Computed values

We ran r2SCAN+rVV10 on LuAg3Te3 (P-31m) and found that its net magnetic moment is 0.0 μB/atom.
We ran r²SCAN on Al1 B30 Nb13 V1 (P-6m2) and found that its net magnetic moment is 0.0 μB/atom.
We ran r²SCAN on Gd3Y13O24 (C2) and found that its net magnetic moment is 0.2 μB/atom.
When Se8 Sn1 Ti4 (R-3m) is calculated with r2SCAN+rVV10 (remark: the magnetic order is undecided), the net magnetic moment is 0.1 μB/atom.
We ran r²SCAN on Ni8 P1 Sr2 (Amm2) and found that its net magnetic moment is 0.2 μB/atom.
When Co1 O8 W2 Y1 (P2) is calculated with r2SCAN+U, the net magnetic moment is 0.0 μB/atom.
We ran r²SCAN on TaSBr (F-43m) (remark: the magnetic order is undecided) and found that its net magnetic moment is 0.2 μB/atom.
We ran r2SCAN+rVV10 on H4 Mg3 O1 (Cmcm) and found that its net magnetic moment is 0.0 μB/atom.
We ran r2SCAN+U on Mg1 O6 V3 (P1) and found that its net magnetic moment is 0.5 μB/atom.
When La1 Nb1 Se4 (P-1) is calculated with r2SCAN+rVV10, the net magnetic moment is 0.0 μB/atom.
When F7 Lu1 Rh1 (P2₁) is calculated with r²SCAN, the net magnetic moment is 0.1 μB/atom.
We ran r²SCAN on Ir1 Sn2 Th6 (P-62m) and found that its net magnetic moment is 0.0 μB/atom.
When Ba3 P4 Sb2 (P-1) is calculated with r²SCAN, the net magnetic moment is 0.0 μB/atom.
When Ge1 Rh1 Zr1 (Pnma) is calculated with r²SCAN, the net magnetic moment is 0.0 μB/atom.
We ran r²SCAN on Pt4Ga3Ge4 (R-3m) and found that its net magnetic moment is 0.0 μB/atom.
We ran r2SCAN+rVV10 on CuSeS3 (P1) and found that its net magnetic moment is 0.0 μB/atom.
We ran r2SCAN+rVV10 on Br8 O1 Os2 (C2/m) and found that its net magnetic moment is 0.0 μB/atom.
When B2 Fe5 Mn1 Mo2 (P4/mbm) is calculated with r²SCAN, the net magnetic moment is 0.0 μB/atom.
We ran r2SCAN+U on F9 K3 Ni2 Sr1 (P-3m1) and found that its net magnetic moment is 0.0 μB/atom.
When Ag1 Bi1 Ca1 (Pnma) is calculated with r2SCAN+rVV10, the net magnetic moment is 0.0 μB/atom.
We ran r2SCAN+rVV10 on Br8 Cs1 Ga2 Hg1 (R-3) and found that its net magnetic moment is 0.0 μB/atom.
When Cr8 Ru1 (I4/mmm) is calculated with r²SCAN, the net magnetic moment is 0.0 μB/atom.
We ran r²SCAN on quadruple perovskite BiCu₃Mn₄O₁₂ and found that its net magnetic moment is 0.5 μB/atom.
When Ir2 Ti1 Y1 (Fm-3m) is calculated with r²SCAN, the net magnetic moment is 0.1 μB/atom.